First-principles data

compound & space group & system & functional & remark & result & expt. \\
\hline
KLaGeS4 & P21 & at 300 K & r²SCAN+rVV10 & - & lattice thermal conductivity κL in the a direction 1.0 W/m-K; lattice thermal conductivity κl in the b direction 0.91 W/m-K; κL along c 0.56 W/m-K & - \\
Ga2SeS2 & Cc & at 600 K & r2SCAN meta-GGA & - & lattice thermal conductivity κL 3.0 W/m-K; lattice thermal conductivity κl in the absence of isotopic disorder 3.0 W/m-K; lattice contribution to the thermal conductivity with 100 nm grains 1.9 W/m-K; phonon thermal diffusivity 1.7 mm²/s; isochoric volumetric heat capacity 1.73 MJ/(m³ K); heat-capacity-weighted anharmonic linewidth (% of frequency) 2.9 & - \\
Ca4Bi2Te & I-42d & at 300 K & r²SCAN+rVV10 & - & lattice thermal conductivity κL 1.4 W/m-K; lattice thermal conductivity κl in the absence of isotopic disorder 1.4 W/m-K; lattice contribution to the thermal conductivity with 100 nm grains 1.0 W/m-K; phonon thermal diffusivity 1.1 mm²/s; isochoric volumetric heat capacity 1.29 MJ/(m³ K); heat-capacity-weighted anharmonic linewidth (% of frequency) 2.6 & - \\
Sn3IrS8 & C2/m & at 600 K & r²SCAN+rVV10 & metallic, and in good metals electrons carry most of the heat; the lattice part leaves out scattering by electrons, so may be too high & lattice thermal conductivity κL in the a direction 6.1 W/m-K; lattice thermal conductivity κl in the b direction 5.9 W/m-K; κL along c 3.9 W/m-K & - \\
Sr3SeO6 & P21/c & at 300 K & r2SCAN meta-GGA & - & lattice thermal conductivity κL in the a direction 1.6 W/m-K; lattice thermal conductivity κl in the b direction 1.6 W/m-K; κL along c 1.7 W/m-K & - \\
MgV4O10 & P-1 & at 300 K & r²SCAN+U & - & lattice thermal conductivity κL 9.0 W/m-K; lattice thermal conductivity κl in the absence of isotopic disorder 9.0 W/m-K; lattice contribution to the thermal conductivity with 100 nm grains 5.7 W/m-K; phonon thermal diffusivity 3.7 mm²/s; isochoric volumetric heat capacity 2.45 MJ/(m³ K); heat-capacity-weighted anharmonic linewidth (% of frequency) 1.8 & - \\
Ca2AlCrO5 & Ima2 & at 600 K & r²SCAN+U & - & lattice thermal conductivity κL in the a direction 2.7 W/m-K; lattice thermal conductivity κl in the b direction 2.9 W/m-K; κL along c 3.0 W/m-K & - \\
Sr2YGaS5 & Cmc21 & at 300 K & r2SCAN meta-GGA & - & lattice thermal conductivity κL 2.4 W/m-K; lattice thermal conductivity κl in the absence of isotopic disorder 2.4 W/m-K; lattice contribution to the thermal conductivity with 100 nm grains 1.8 W/m-K; phonon thermal diffusivity 1.5 mm²/s; isochoric volumetric heat capacity 1.59 MJ/(m³ K); heat-capacity-weighted anharmonic linewidth (% of frequency) 1.8 & - \\
Bi2MnRuO8 & Cmmm & at 300 K & r²SCAN+U & metallic, and in good metals electrons carry most of the heat; the lattice part leaves out scattering by electrons, so may be too high & lattice thermal conductivity κL 8.1 W/m-K; lattice thermal conductivity κl in the absence of isotopic disorder 8.2 W/m-K; lattice contribution to the thermal conductivity with 100 nm grains 5.6 W/m-K; phonon thermal diffusivity 3.0 mm²/s; isochoric volumetric heat capacity 2.70 MJ/(m³ K); heat-capacity-weighted anharmonic linewidth (% of frequency) 2.5 & - \\
olivine-type NaErGeO4 & - & at 300 K & r2SCAN meta-GGA & - & lattice thermal conductivity κL in the a direction 3.9 W/m-K; lattice thermal conductivity κl in the b direction 6.1 W/m-K; κL along c 4.5 W/m-K & - \\
K3ScSi2O7 & P63/mmc & at 300 K & r2SCAN meta-GGA & - & lattice thermal conductivity κL 2.4 W/m-K; lattice thermal conductivity κl in the absence of isotopic disorder 2.4 W/m-K; lattice contribution to the thermal conductivity with 100 nm grains 2.2 W/m-K; phonon thermal diffusivity 1.1 mm²/s; isochoric volumetric heat capacity 2.12 MJ/(m³ K); heat-capacity-weighted anharmonic linewidth (% of frequency) 4.1 & - \\
CrSnO2 & P63/mmc & at 300 K & r²SCAN+U & metallic, and in good metals electrons carry most of the heat; the lattice part leaves out scattering by electrons, so may be too high & lattice thermal conductivity κL 26 W/m-K; lattice thermal conductivity κl in the absence of isotopic disorder 27 W/m-K; lattice contribution to the thermal conductivity with 100 nm grains 16 W/m-K; phonon thermal diffusivity 11 mm²/s; isochoric volumetric heat capacity 2.50 MJ/(m³ K); heat-capacity-weighted anharmonic linewidth (% of frequency) 2.0 & - \\
I-copper tungsten sulfide & I-42m & at 600 K & r²SCAN+rVV10 & - & lattice thermal conductivity κL in the a direction 4.4 W/m-K; lattice thermal conductivity κl in the b direction 4.4 W/m-K; κL along c 0.80 W/m-K & - \\
Li3SrMnN3 & R-3 & at 300 K & r2SCAN meta-GGA & - & lattice thermal conductivity κL in the a direction 5.0 W/m-K; lattice thermal conductivity κl in the b direction 5.0 W/m-K; κL along c 3.9 W/m-K & - \\
MgRuO4 & Pnc2 & at 600 K & r2SCAN meta-GGA & - & lattice thermal conductivity κL 4.5 W/m-K; lattice thermal conductivity κl in the absence of isotopic disorder 4.6 W/m-K; lattice contribution to the thermal conductivity with 100 nm grains 3.8 W/m-K; phonon thermal diffusivity 1.3 mm²/s; isochoric volumetric heat capacity 3.62 MJ/(m³ K); heat-capacity-weighted anharmonic linewidth (% of frequency) 4.1 & - \\
V5S6 & P-31c & at 300 K & r2SCAN meta-GGA & - & lattice thermal conductivity κL in the a direction 8.8 W/m-K; lattice thermal conductivity κl in the b direction 8.8 W/m-K; κL along c 12 W/m-K & - \\
calcium orthogermanate (Ca2GeO4) & Fddd & at 300 K & r2SCAN meta-GGA & - & lattice thermal conductivity κL in the a direction 6.0 W/m-K; lattice thermal conductivity κl in the b direction 7.6 W/m-K; κL along c 8.0 W/m-K & Ca2GeO4 (cunyite, Pnma): thermal conductivity = 0.03 W/(cm K) (298 K, Cr4+-doped laser crystal) \\
SrCrAsO6 & P312 & at 300 K & r²SCAN+U & - & lattice thermal conductivity κL in the a direction 5.4 W/m-K; lattice thermal conductivity κl in the b direction 5.4 W/m-K; κL along c 3.3 W/m-K & - \\
Tb3WO6(BO3) & P63 & at 600 K & r2SCAN meta-GGA & - & lattice thermal conductivity κL in the a direction 1.6 W/m-K; lattice thermal conductivity κl in the b direction 1.6 W/m-K; κL along c 2.1 W/m-K & - \\
BaP3 & C2/m & at 600 K & r2SCAN meta-GGA & - & lattice thermal conductivity κL 1.5 W/m-K; lattice thermal conductivity κl in the absence of isotopic disorder 1.5 W/m-K; lattice contribution to the thermal conductivity with 100 nm grains 1.2 W/m-K; phonon thermal diffusivity 0.91 mm²/s; isochoric volumetric heat capacity 1.63 MJ/(m³ K); heat-capacity-weighted anharmonic linewidth (% of frequency) 3.5 & - \\
GaAlN2 & P3m1 & at 300 K & r2SCAN meta-GGA & - & lattice thermal conductivity κL 190 W/m-K; lattice thermal conductivity κl in the absence of isotopic disorder 200 W/m-K; lattice contribution to the thermal conductivity with 100 nm grains 50 W/m-K; phonon thermal diffusivity 75 mm²/s; isochoric volumetric heat capacity 2.48 MJ/(m³ K); heat-capacity-weighted anharmonic linewidth (% of frequency) 0.31 & - \\
YBi(PO4)2 & I-4m2 & at 600 K & r2SCAN meta-GGA & - & lattice thermal conductivity κL in the a direction 3.1 W/m-K; lattice thermal conductivity κl in the b direction 3.1 W/m-K; κL along c 4.8 W/m-K & - \\
beryllium sulfide (BeS) & P42/mnm & at 300 K & r2SCAN meta-GGA & - & lattice thermal conductivity κL in the a direction 54 W/m-K; lattice thermal conductivity κl in the b direction 54 W/m-K; κL along c 94 W/m-K & - \\
SrCuCrS3 & Cmcm & at 600 K & r2SCAN meta-GGA & - & lattice thermal conductivity κL 1.8 W/m-K; lattice thermal conductivity κl in the absence of isotopic disorder 1.8 W/m-K; lattice contribution to the thermal conductivity with 100 nm grains 1.5 W/m-K; phonon thermal diffusivity 0.84 mm²/s; isochoric volumetric heat capacity 2.17 MJ/(m³ K); heat-capacity-weighted anharmonic linewidth (% of frequency) 5.1 & - \\